Simulation summary

| formula | theory | remark | S_vib(300 K) [k_B per atom] | zero-point energy [meV/atom] |
|---|---|---|---|---|
| amorphous Zr39Cu33Ti28 | r2SCAN | a learned potential made the glass; some cells are partly ordered | 4.32 | 28.5 |
| amorphous Mo52W25Ni14Co9 | r2SCAN | a learned potential made the glass; some cells are partly ordered | 4.15 | 30.1 |
| amorphous Ge23Sb23Te25Se29 | r2SCAN+rVV10 | a learned potential made the glass | 5.42 | 21.9 |
| amorphous Fe82Ta6B12 | r2SCAN | a learned potential made the glass | 3.30 | 43.4 |